Computed values

BiAlSr$_{2}$O$_{6}$ [I4/m, tetragonal] by DFT-HSE06 => unit cell volume 248.1 Å³, number of formula units Z 2, volume per atom 12.41 Å³
Zn$_{2}$Cu$_{15}$La$_{2}$ [R$\bar{3}$m, rhombohedral] by DFT-r2SCAN => unit cell volume (hexagonal axes, 57 atoms) 811.7 Å³, volume per atom 14.24 Å³
ordered Hg$_{0.25}$Cd$_{0.75}$S [R3m, rhombohedral] by Stillinger-Weber (force field) => unit cell volume (hexagonal axes, 24 atoms) 597.8 Å³, volume per atom 24.91 Å³
WAsBr [P$\bar{6}$m2, hexagonal] by PBE+D3(BJ) => unit cell volume (6 atoms) 115.0 Å³
Y4ZrRh5 [P4/mmm] by DFT-r2SCAN => unit cell volume (Z = 1) 195.2 Å³
SnIn$_{2}$Ag$_{8}$ [C2/m, monoclinic] by DFT-r2SCAN => unit cell volume (22 atoms) 411.5 Å³
Al$_{2}$La$_{2}$Se [R$\bar{3}$m, rhombohedral] by DFT-r2SCAN => unit cell volume (hexagonal axes) 404.8 Å³, number of formula units Z 3, volume per atom 26.99 Å³
Sn$_{2}$LaKO$_{6}$ [P4/mmm, tetragonal] by revTPSS => unit cell volume 137.1 Å³, number of formula units Z 1
GeSi$_{5}$ [I$\bar{4}$m2, tetragonal] by PET-OMat-S (machine-learned potential) => unit cell volume (12 atoms) 250.6 Å³, volume per atom 20.89 Å³
Al$_{4}$CuPtRh$_{2}$ [C222, orthorhombic] by HSE12s => unit cell volume 216.7 Å³, number of formula units Z 2
Ru$_{3}$W$_{4}$Ta [P4/mmm, tetragonal] by PW91 => unit cell volume 124.5 Å³, number of atoms in the cell 8
Al$_{2}$Co$_{5}$La [I4/mmm, tetragonal] by DFT-PBEsol => unit cell volume (Z = 2) 204.2 Å³
rock-salt BaO [Fm-3m] by PBE+D3(BJ) => unit cell volume 171.6 Å³, number of formula units Z 4
Al$_{2}$Mg$_{2}$Se$_{5}$ [P$\bar{3}$m1, trigonal] by vdW-DF3-opt2 => unit cell volume 209.5 Å³, number of atoms in the cell 9
ZrTe$_{2}$At$_{2}$ [P$\bar{1}$, triclinic] by r²SCAN+rVV10 => unit cell volume 372.5 Å³, number of atoms in the cell 10, volume per atom 37.25 Å³
C$_{3}$H$_{5}$N$_{9}$ [P$\bar{1}$, triclinic] by PET-OMAD-S+D3(BJ) (machine-learned potential) => unit cell volume (34 atoms) 322.9 Å³
RuAl2 [Fm-3m] by OFR2 => unit cell volume (Z = 4) 196.2 Å³
CoRuIrMgC [Pmmm, orthorhombic] by DFT-HSE06 => unit cell volume (Z = 1) 60.33 Å³
titanium trialuminide (TiAl$_{3}$) [Fmmm, orthorhombic] by DFT (LDA) => unit cell volume (16 atoms) 242.3 Å³, volume per atom 15.14 Å³
WSeBr4 [P-1] by r²SCAN+rVV10 => unit cell volume (12 atoms) 359.3 Å³, volume per atom 29.94 Å³
ULa$_{4}$N$_{5}$ [I4, tetragonal] by DFT-r2SCAN => unit cell volume 350.2 Å³, number of atoms in the cell 20
Ag$_{2}$NiPd [Pmmm, orthorhombic] by DFT-PBE => unit cell volume 61.66 Å³, number of atoms in the cell 4
NbHfSi$_{4}$ [Amm2, orthorhombic] by DFT-PBEsol => unit cell volume (Z = 2) 184.8 Å³
Ag$_{2}$MgGeSe$_{4}$ [C2, monoclinic] by PET-MAD-S 1.6 (machine-learned potential) => unit cell volume 413.1 Å³, number of formula units Z 2, volume per atom 25.82 Å³
Ni$_{2}$BaSi [R$\bar{3}$m, rhombohedral] by DFT (LDA) => unit cell volume (hexagonal axes, Z = 3) 222.8 Å³, volume per atom 18.57 Å³
cubic perovskite magnesium metastannate by DFT-PBE => unit cell volume 65.24 Å³, number of formula units Z 1
PtZr$_{4}$Si [P4/mcc, tetragonal] by DFT-r2SCAN => unit cell volume 239.1 Å³, number of atoms in the cell 12, volume per atom 19.92 Å³
BeAu$_{2}$O$_{4}$HF [Cmcm, orthorhombic] by r²SCAN+rVV10 => unit cell volume (72 atoms) 879.8 Å³
half-Heusler TaFeSb [F-43m] by DFT-PBEsol => unit cell volume (12 atoms) 204.3 Å³
AlTaCu$_{2}$ [Cm, monoclinic] by DFT-r2SCAN => unit cell volume (24 atoms) 329.5 Å³
ordered K$_{0.5}$Na$_{0.5}$Au [P4/mmm, tetragonal] by DFT (LDA) => unit cell volume 90.85 Å³, number of atoms in the cell 4, volume per atom 22.71 Å³
rocksalt silicon carbide by DFT-PBE => unit cell volume 66.86 Å³, number of formula units Z 4